First-principles data

- SrF2 (Pnma): DFT-r2SCAN E above hull 27 meV/atom, E$_{coh}$ per atom 5.40 eV per atom, density ρ 4.74 g/cm3 [experiment: SrF2 (Fm-3m): cohesive energy 5.28 eV per atom (heats of formation), density 4.24 g/cm³ (theoretical full density)]
- SiO$_{2}$ (Pm-3m, no. 221): DFT-r2SCAN E above hull 25 meV/atom, E$_{coh}$ per atom 6.45 eV per atom, density ρ 1.42 g/cm3 [experiment: SiO2 (quartz, P3121): cohesive energy 1851 kJ/mol (0 K); SiO2 (α tridymite, C2/c): density 2270 kg/m³]
- Nb$_{2}$TiZnPb$_{4}$O$_{12}$ (Pm, no. 6): DFT-r2SCAN E above hull 32 meV/atom, E$_{coh}$ per atom 5.43 eV per atom, density ρ 8.07 g/cm3, E$_{form}$ (SOC) -2.150 eV per atom
- TaPaBaS$_{6}$ (P-31c, no. 163): r2SCAN+rVV10 E above hull 52 meV/atom, E$_{coh}$ per atom 5.65 eV per atom, density ρ 4.89 g/cm3, E$_{form}$ (SOC) -1.671 eV per atom
- Nb$_{3}$Cl$_{7}$ (Cmce, no. 64): DFT-r2SCAN E above hull 0.0 meV/atom, E$_{coh}$ per atom 4.38 eV per atom, density ρ 3.68 g/cm3 [experiment: density 3.78 g/cm³]
- C14H13N3O2S (P-1): r2SCAN+rVV10 E above hull 267 meV/atom, E$_{coh}$ per atom 4.97 eV per atom, density ρ 1.54 g/cm3
- SnScCuS$_{3}$ (Cmc2$_{1}$, no. 36): DFT-r2SCAN E above hull 31 meV/atom, E$_{coh}$ per atom 4.47 eV per atom, density ρ 4.39 g/cm3, E$_{form}$ (SOC) -1.123 eV per atom
- GeSe (I4/m): r2SCAN+rVV10 E above hull 120 meV/atom, E$_{coh}$ per atom 3.50 eV per atom, density ρ 4.96 g/cm3 [experiment: GeSe (Pnma): cohesive energy 642 kJ/mol, or 3.33 eV per atom (heats of formation), density 5.6 g/cm³]
- BiAgCaBa (F-43m, no. 216): r2SCAN+rVV10 E above hull 130 meV/atom, E$_{coh}$ per atom 3.23 eV per atom, density ρ 6.41 g/cm3, E$_{form}$ (SOC) -0.682 eV per atom
- Pd$_{2}$PaKSb$_{2}$ (P-3m1, no. 164): r2SCAN+rVV10 E above hull 14 meV/atom, E$_{coh}$ per atom 4.39 eV per atom, density ρ 7.70 g/cm3, E$_{form}$ (SOC) -0.694 eV per atom
- Fe$_{6}$O$_{5}$F$_{7}$ (C2, no. 5): r2SCAN+U E above hull 34 meV/atom, density ρ 4.51 g/cm3
- HfRb$_{2}$BrCl$_{5}$ (I4mm, no. 107): r2SCAN+rVV10 E above hull 3 meV/atom, E$_{coh}$ per atom 4.10 eV per atom, density ρ 3.87 g/cm3, E$_{form}$ (SOC) -2.274 eV per atom
- AlV$_{3}$ (Fm-3m, no. 225): DFT-r2SCAN E above hull 0.0 meV/atom, E$_{coh}$ per atom 4.68 eV per atom, density ρ 5.25 g/cm3
- SnZnP$_{4}$O$_{12}$ (C2/c, no. 15): DFT-r2SCAN E above hull 64 meV/atom, E$_{coh}$ per atom 5.02 eV per atom, density ρ 3.52 g/cm3, E$_{form}$ (SOC) -2.112 eV per atom
- ReAgKCl$_{6}$ (P-31c, no. 163): r2SCAN+rVV10 E above hull 48 meV/atom, E$_{coh}$ per atom 3.40 eV per atom, density ρ 3.66 g/cm3, E$_{form}$ (SOC) -1.174 eV per atom
- TlRuH2F8 (C2/m): r2SCAN+rVV10 E above hull 41 meV/atom, E$_{coh}$ per atom 3.65 eV per atom, density ρ 4.54 g/cm3, E$_{form}$ (SOC) -1.899 eV per atom